{"formula": "Ag1 Sc1 Zn11", "sg": "C2/m, monoclinic", "xc": "r2SCAN", "electrons per atom (filled shells, Sc 3d)": 2.3, "band centre from the Fermi level (filled shells, Sc 3d) [eV]": -1.42, "electrons per atom (filled shells, Ag 4d)": 9.8, "band centre from the Fermi level (filled shells, Ag 4d) [eV]": -5.79, "electrons per atom (filled shells, Zn 3d)": 10, "band centre from the Fermi level (filled shells, Zn 3d) [eV]": -7.75}
{"formula": "D022 NbGa₃", "case": "hole transport", "xc": "r2SCAN with spin–orbit coupling", "remark": "The undoped crystal's own electrons and holes change the coefficient by 10 μV/K or more up to 10²¹ per cm³ at 300 K, up to 10²¹ at 600 K and up to 10²¹ at 900 K, and the second set's often at heavier doping and lower temperature too. Those values, of which some even have their sign reversed, hang on the overlap, and on giving electrons and holes the same relaxation time. HSE06 gives these bands no gap", "Seebeck coefficient at 600 K (doping 1e+18 per cm³) [μV/K]": 3, "Seebeck coefficient at 600 K (doping 1e+19 per cm³) [μV/K]": 3, "Seebeck coefficient at 600 K (doping 1e+20 per cm³) [μV/K]": 4, "Seebeck coefficient at 600 K (doping 1e+21 per cm³) [μV/K]": 24}